DFT results

1. barium lanthanum titanium oxide (BaLa4Ti4O15) in P3c1: G₀W₀@r2SCAN G0W0 Fermi surface complexity factor for electrons 2.3, smallest principal electron effective mass (G₀W₀) 2.06 m_e, assured electron complexity factor (G0W0) 2.3, assured conduction-band density of states effective mass in the G0W0 approximation 5.37 m_e
2. copper niobium selenide (CuNbSe2) in P6_3mc: r²SCAN bulk modulus 106 GPa
3. bismuth nickel cobalt oxide (Bi2NiCoO6) in P2_1/c: r2SCAN+U Bi 6s PDOS at E_F (states/eV/Bi atom) 0.31, Bi 6p PDOS at E_F (states/eV/Bi atom) 0.027, Ni 3d PDOS at E_F (states/eV/Ni atom) 0.13, Co 3d PDOS at E_F (states/eV/Co atom) 0.35, O 2p PDOS at E_F (states/eV/O atom) 0.41
4. copper indium telluride (CuIn5Te8) in P-42m, T = 300 K: r2SCAN+rVV10 phonon thermal conductivity along the a axis 2.4 W/(m K), κ_L,b 2.4 W/(m K), c-axis lattice thermal conductivity 2.1 W/(m K)
5. Cs-K-Cd-Sn compound CsK3Cd2Sn2 in Pm: r²SCAN average QTAIM atomic volume of Cs 43.2 Å3, average QTAIM atomic volume of K 27.2 Å3, average QTAIM atomic volume of Cd 40.2 Å3, average QTAIM atomic volume of Sn 58.5 Å3
6. manganese palladium antimonide (Mn2Pd5Sb) in Pbam: r²SCAN average partial charge on manganese by Bader partitioning 0.94 e, average partial charge on palladium by Bader partitioning -0.46 e, average partial charge on antimony by Bader partitioning 0.40 e
7. V-Mo-Ru compound V6MoRu5 in Cmmm: r²SCAN modulus of rigidity 114 GPa, Young's modulus (Y) 297 GPa, Poisson's ratio 0.30, density ρ 9.27 g/cc, bulk modulus of elasticity 251 GPa, universal anisotropic index 0.05
8. Ti-V-Al compound TiV2Al4 in I4/mmm: r²SCAN modulus of rigidity 97.8 GPa, Young's modulus (Y) 237 GPa, Poisson's ratio 0.21, density ρ 4.04 g/cc, bulk modulus of elasticity 137 GPa, universal anisotropic index 0.31
9. cerium manganese oxide (Ce4Mn4O11) in Pm: r2SCAN+U cell volume per atom 13.1 Å3/atom
10. Cd2Al2S2Se3 in P-3m1: r2SCAN+D3(BJ) computed band gap 1.22 eV
11. vanadium carbide (V4C) in I4_1/amd: PET-OMat-S (machine-learned potential) lowest zone-center optical phonon frequency (negative if imaginary) 91.69 1/cm
12. Hf-Pd-Pt compound HfPdPt6 in P4/mmm: r²SCAN average QTAIM atomic volume of Hf 11.1 Å3, average QTAIM atomic volume of Pd 13.9 Å3, average QTAIM atomic volume of Pt 16.7 Å3
13. Hf2TiGeO8 in P2, Ge_Hf^{×} (site 2 of 2), cell size N_atoms = 36: PBEsol+DMFT maximum PM-phase persistent d-shell moment 0.036 Bohr magnetons, highest instantaneous on-site magnetic moment of the d electrons 1.154 Bohr magnetons
14. CaCrP4O12 in C2/c: r2SCAN+U Cr magnetic moment 3.13 Bohr magnetons
15. LuNiO3 in P21/c: r2SCAN+U computed band gap 0.45 eV
16. chalcopyrite MgSiP2 in I-42d: PBEsol, with the gap widened to HSE06's electronic dielectric constant with a scissor shift to the HSE06 band gap 7.7, static dielectric constant with the band gap corrected to the HSE06 value 10.2
17. sodium titanium nickel sulfide (Na2TiNi2S4) in C2/m, (0 1 0) facet, t_film = 3.5 Å: r²SCAN surface electron affinity χ 4.41 eV
18. NdBi2O4I in P4/mmm, at 300 K: r²SCAN Λ_median of heat-carrying phonons 19 nm, median v_g of heat-carrying phonons 1.9 km s⁻¹, median lifetime of the phonons responsible for heat conduction 12 ps
19. Ga2TeSe in P3m1, freestanding sheet, 1-layer slab: PET-OMat-S+D3(BJ) (machine-learned potential) cleavage energy 0.31 J m-2
20. Cs-Rb-Sn-Bi compound CsRbSn2Bi2 in P3m1: r2SCAN+rVV10 shifted to the HSE06 gap n_∞ 3.85, electronic contribution to the dielectric constant 14.8, refractive index at 589 nm 4.02, long-wavelength refractive-index anisotropy 0.431, Δn at 589 nm 1.176, lowest photon energy with direct absorption coefficient α_dir ≥ 1 μm⁻¹ 0.30 eV
21. Ba-Zn-Bi compound Ba3Zn3Bi4 in P2_1/m: r²SCAN cell volume per atom 34.7 Å3/atom
22. barium magnesium antimonide (Ba3Mg2Sb4) in C2/m, T = 600 K: r2SCAN+rVV10 wavenumber below which modes carry 50% of the heat in a polycrystal with 100 nm grains 46 1/cm, wavenumber below which modes carry 90% of the heat in a polycrystal with 100 nm grains 85 1/cm
23. cesium gold hydride (Cs2AuH2) in P2_1/m, (2 0 -1) facet: r2SCAN+rVV10 surface energy σ 0.24 J m-2
24. Ti2Fe2RhIrGa2 in P-4m2: r²SCAN enthalpy of formation -0.60 eV/atom
25. chalcopyrite BeSnAs2, H_i, under the most favorable growth conditions for the defect: r2SCAN with HSE06 band edges formation energy (charge +1, Fermi level at VBM) 1.31 eV, formation energy (charge 0, Fermi level at VBM) 2.50 eV, formation energy (charge -1, Fermi level at VBM) 2.98 eV
26. K3OI in Pm-3m, thulium substituting for potassium: r2SCAN+rVV10 with HSE06 band edges (remark: further charges may be stable) number of unpaired electrons outside 4f shells in charge state +2 0.00, number of unpaired electrons outside 4f shells in charge state +1 1, number of unpaired electrons outside 4f shells in charge state 0 0.00
27. MnFeCoGe in F-43m: r²SCAN free-carrier plasma frequency 6.01 eV, RMS Fermi velocity 4.50 ×10⁵ m/s, electrical resistivity times electron MFP 7.56 ×10⁻¹⁶ Ω m², degree of transport spin polarisation 62 %
28. barium zinc vanadium oxide (Ba2ZnV2O8) in P2_1/c: r²SCAN Fröhlich coupling constant α for electrons 8.80, averaged LO-phonon energy E_LO 41 meV
29. chalcopyrite ZnSnN2 in I-42d: r2SCAN with spin–orbit coupling band gap E_g including spin-orbit coupling (r2SCAN) 0.38 eV
30. Sr3Ga3Ge2TaO14 in P321: r²SCAN rms vibrational amplitude of tantalum in the c direction at 298 K 0.062 Å, rms displacement of Ta perpendicular to c at 298 K 0.073 Å, rms vibrational amplitude of oxygen in the c direction at 298 K 0.089 Å, rms displacement of O perpendicular to c at 298 K 0.102 Å
31. Ag-Au-In compound Ag3Au6In in P2_1/m: r²SCAN shortest Au–In bond length 2.83 Å, first-neighbor distance r(Au–Au) 2.85 Å, shortest Ag–Au bond length 2.87 Å
32. Ca-Mg-Ga compound CaMgGa in Pmmn: r²SCAN L* (CIELAB colour) 87, color coordinate a* -4, CIE 1976 b* coordinate 10, CIELAB chroma C* 11